{"compound": "CdZn3S4", "space_group": "P-43m", "method": "r2SCAN meta-GGA", "remark": "signs depend on the cell's orientation", "piezoelectric stress coefficient (e14) [C/m²]": 0.18}
{"compound": "NdRhCu", "space_group": "Pnma", "system": "spin-orbit: if heavy", "method": "linear response in r2SCAN", "electron-phonon coupling λ": 0.28}
{"compound": "magnesium lead tin sulfide (MgPb2SnS4)", "space_group": "P2/m", "system": "+2.4% strain along the [100] axis, no transverse cell relaxation", "method": "r2SCAN meta-GGA", "remark": "without LO-TO splitting", "top optical phonon [cm⁻¹]": 244}
{"compound": "RhSi3As2", "space_group": "P1", "method": "r2SCAN meta-GGA", "energy of formation [eV per atom]": -0.29}
{"compound": "intermetallic Hf2Pd2In", "space_group": "P4/mbm", "method": "r2SCAN meta-GGA", "electrons per atom (filled shells, In 5p)": 2.5, "band centre from the Fermi level (filled shells, In 5p) [eV]": -2.92}
{"compound": "Na2Ni2B12O21", "space_group": "C2/c", "method": "r2SCAN+U", "energy of formation [eV per atom]": -2.52}
{"compound": "Na2S2O7(100) surface", "space_group": "P-1", "system": "outermost layer a half-occupied layer of O, subsurface a half-occupied layer of O and O", "method": "r2SCAN meta-GGA", "theoretical gap at face [eV]": 5.80}
{"compound": "ordered Hf0.5Zr0.5As", "space_group": "R-3m", "method": "r2SCAN meta-GGA", "density [g/cm³]": 8.70, "energy above competing phases [meV/atom]": 78, "cohesive energy [eV/atom]": 5.61, "states at Fermi level [per eV per atom]": 0.48}
{"compound": "lanthanum magnesium iridium silicide (La2MgIr4Si3)", "space_group": "P-4m2", "method": "r2SCAN meta-GGA", "resistivity times mean free path along worst axis [×10⁻¹⁶ Ω m²]": 17.5}
{"compound": "LiBi2Cl7", "space_group": "P-1", "method": "r2SCAN+rVV10", "nearest neighbours (Li–Cl) [Å]": 2.40, "nearest neighbours (Bi–Cl) [Å]": 2.56}
{"compound": "InAl3AsSb3", "space_group": "Amm2", "method": "DFT (PBEsol)", "hole mass (harmonic mean over directions) [m_e]": 0.124, "shear modulus (Hill average) [GPa]": 28.26, "Young's modulus (Hill average) [GPa]": 72.24, "Poisson's ratio (Hill average)": 0.278, "Vickers hardness (empirical estimate) [GPa]": 4.268}
{"compound": "intermetallic Sc5Mn", "space_group": "C2/m", "method": "r2SCAN meta-GGA", "log moment slope with log volume": 0.34, "hydrostatic bulk modulus [GPa]": 56.1}
{"compound": "MgTi2N3", "space_group": "P63/mcm", "method": "r2SCAN meta-GGA", "density [g/cm³]": 4.67, "energy above competing phases [meV/atom]": 109, "cohesive energy [eV/atom]": 5.83, "states at Fermi level [per eV per atom]": 0.18}
{"compound": "intermetallic V6WRe", "space_group": "P4/mmm", "method": "r2SCAN meta-GGA", "states at Fermi level with spin-orbit coupling [per eV per atom]": 1.11}
{"compound": "Zr2CSb", "space_group": "R-3m", "method": "r2SCAN meta-GGA", "theoretical band gap [eV]": 0.00}
{"compound": "lead platinum oxide (PbPt6O8)", "space_group": "Pm-3", "system": "(211)-oriented surface", "method": "r2SCAN meta-GGA", "surface energy [J/m²]": 1.25}
{"compound": "BaGa2Ge2O8", "space_group": "C2/c", "method": "r2SCAN meta-GGA", "distance to the next valence band [eV]": 0.00}
{"compound": "magnesium manganese tin oxide (Mg2MnSnO6)", "space_group": "R3", "method": "r2SCAN+U and HSE06", "remark": "signs depend on the cell's orientation", "piezoelectric stress coefficient (e11) [C/m²]": -0.29, "piezoelectric stress coefficient (e14) [C/m²]": -0.04, "piezoelectric stress coefficient (e15) [C/m²]": 0.25, "piezoelectric stress coefficient (e22) [C/m²]": 0.09, "piezoelectric stress coefficient (e31) [C/m²]": -0.32, "piezoelectric stress coefficient (e33) [C/m²]": 0.39}
{"compound": "HfTiCu", "space_group": "I4mm", "method": "WC", "lowest optical phonon at the zone centre (negative if imaginary) [cm⁻¹]": 141.1}
{"compound": "intermetallic HfRu3Ga2", "space_group": "P-3m1", "method": "r2SCAN meta-GGA", "reflectance (450 nm) [%]": 47, "reflectance (550 nm) [%]": 44, "reflectance (633 nm) [%]": 47, "reflectance (650 nm) [%]": 47}
{"compound": "ScPd3Au2", "space_group": "Cmmm", "method": "r2SCAN meta-GGA", "elastic constant (C11) [GPa]": 207, "elastic constant (C12) [GPa]": 128, "elastic constant (C13) [GPa]": 141, "elastic constant (C22) [GPa]": 216, "elastic constant (C23) [GPa]": 129, "elastic constant (C33) [GPa]": 214}
{"compound": "SrAuSi3", "space_group": "I4mm", "method": "r2SCAN0", "volume [Å³ per atom]": 19.2}
{"compound": "anti-Ruddlesden–Popper Ca4Bi2O", "system": "holes", "method": "HSE06 with spin–orbit coupling", "Seebeck coefficient at 600 K (doping 1e+18 per cm³) [μV/K]": 475, "Seebeck coefficient at 600 K (doping 1e+19 per cm³) [μV/K]": 281, "Seebeck coefficient at 600 K (doping 1e+20 per cm³) [μV/K]": 115}
{"compound": "nickel manganese oxide (NiMn2O6)", "space_group": "C2/m", "method": "r2SCAN+U+rVV10", "magnetisation [T]": 0.76}
{"compound": "intermetallic AgNi7", "space_group": "P4/mmm", "system": "cell parameters taken from AgCu7", "method": "r2SCAN meta-GGA", "remark": "without LO-TO splitting", "top optical phonon [cm⁻¹]": 255}
{"compound": "La3O4At", "space_group": "P4/mmm", "method": "AM05", "mean electron mass [electron masses]": 0.30}
{"compound": "intermetallic Pd2Al3", "space_group": "I4/mmm", "method": "r2SCAN meta-GGA", "bulk modulus [GPa]": 151}
{"compound": "ordered In0.5Al0.5S", "space_group": "R-3m", "method": "SevenNet-0 (machine-learned potential)", "volume [Å³ per atom]": 20.7}
{"compound": "B2 MgO", "method": "DD-r2SCANH", "theoretical smallest direct gap [eV]": 7.024, "measured": "MgO (Fm-3m): band gap = 7.7 eV (approximate)"}
{"compound": "ordered ZnSe0.2S0.8", "space_group": "I-4m2", "system": "Se self-interstitial, growth conditions most conducive to defect formation", "method": "r2SCAN with HSE06 band edges", "formation energy with Fermi level at valence band top (charge +2) [eV]": 1.57, "formation energy with Fermi level at valence band top (charge +1) [eV]": 2.04, "formation energy with Fermi level at valence band top (charge 0) [eV]": 2.82}
{"compound": "orthorhombic K2PtS2 (011)/SnSe (010) [Cmcm] interface", "method": "r2SCAN+rVV10", "work of separation [J/m²]": 0.402, "shortest distance across [Å]": 3.17, "interface dipole [eV]": -1.02}
{"compound": "Ti2Mn4Ga3", "space_group": "C2/m", "method": "r2SCAN meta-GGA", "states at the Fermi level [per eV per atom]": 0.24}